Computed values

PBEsol run on MnFe4Ga [Cmmm, #65] finished: bulk modulus B_0 = 206 GPa
r2SCAN+rVV10 run on C16H8Ag2F6N2O4 [C2/c, #15] finished: bulk modulus B_0 = 18 GPa
r2SCAN run on Y2Pt4CuSi3 [P-4m2] finished: bulk modulus B_0 = 162 GPa
PET-OMat-S (machine-learned potential) run on Ta2VSiC4 [P3m1] finished: bulk modulus B_0 = 192 GPa
r2SCAN run on Y3C [R-3m, #166] finished: bulk modulus B_0 = 52 GPa
SevenNet-0 (machine-learned potential) run on Hf3Au5 [P4/mmm, #123] finished: bulk modulus B_0 = 153 GPa
r2SCAN+rVV10 run on Ta2CTeSe [P3m1, #156] finished: bulk modulus B_0 = 69 GPa
r2SCAN+rVV10 run on HgTl2Te [R-3m, #166] finished: bulk modulus B_0 = 25 GPa
r2SCAN+rVV10 run on In4SnTe7 [Pmn21, #31] finished: bulk modulus B_0 = 18 GPa
PBEsol run on KNa2P [Fm-3m, #225] finished: bulk modulus B_0 = 25 GPa
r2SCAN+rVV10 run on Y3Cu2 [Cmmm] finished: bulk modulus B_0 = 60 GPa
r2SCAN run on Ba2ZnNbO6 [Fm-3m, #225] finished: bulk modulus B_0 = 126 GPa
rVV10 run on metallic lead [Fm-3m, #225] finished: bulk modulus B_0 = 41 GPa [lab value: bulk modulus 41 GPa (approximate value)]
r2SCAN+rVV10 run on Ni2SbSe2 [P63/mmc] finished: bulk modulus B_0 = 64 GPa
r2SCAN run on HoTa3O9 [P21/m] finished: bulk modulus B_0 = 154 GPa
r2SCAN run on AgCu2O4 [P-1, #2] finished: bulk modulus B_0 = 70 GPa
r2SCAN run on Y8CN3S3 [R-3m, #166] finished: bulk modulus B_0 = 112 GPa
r2SCAN run on Ta2NiP [Amm2] finished: bulk modulus B_0 = 247 GPa
r2SCAN run on CaRh2Ga3 [Cmcm, #63] finished: bulk modulus B_0 = 98 GPa
r2SCAN run on ReFe15P64 [C2, #5] finished: bulk modulus B_0 = 146 GPa
r2SCAN run on Au4NiGa [Cmmm, #65] finished: bulk modulus B_0 = 152 GPa
r2SCAN run on Co2AgAl3 [P4/mmm] finished: bulk modulus B_0 = 142 GPa
HSE12s run on Cu2Ga2TeS3 [C2, #5] finished: bulk modulus B_0 = 68 GPa
PBEsol run on CrPt2Al [P4/mmm], on the lattice of CrPt2Ga finished: bulk modulus B_0 = 192 GPa